crystal; symmetry; theory; heat of formation [eV atom⁻¹]
Cu2InGaSe4; I-4, #82; r²SCAN; -0.56
Zr8NiPdGa2; P422; MACE-MPA-0 (machine-learned potential); -0.42
ZnGeO3; Amm2, #38; DFT-LDA; -1.77
SrCaIr4Ge4; Cmmm, #65; vdW-DF-C09; -0.63
YFeIn; C2/m, #12; PET-OMat-S (machine-learned potential); -0.20
MgZn4Se3Te2; Cm, #8; GGA-PBEsol; -0.65
PdIrF6; P-31c, #163; r²SCAN; -1.58
Cd2Zn6SeSTe6; Cm; GGA-PBEsol; -0.45
NaZr2N3; P-3m1, #164; r²SCAN; -1.60
NbSiO4; P2_1, #4; r²SCAN; -2.86
HfFeGaH; P4/nmm, #129; GGA-PBEsol; -0.41
Cs3Mg2Cl7; I4/mmm, #139; r2SCAN+rVV10; -2.35
Mg3Pd2Au3; Pmmm, #47; r²SCAN; -0.58
Hg3AsS4Br; P6_3mc, #186; optB86b-vdW; -0.22
BaAg2SiS2Te2; C2, #5; r2SCAN+SOC; -0.84
Y2Sc6Zr; P6/mmm, #191; r²SCAN; 0.09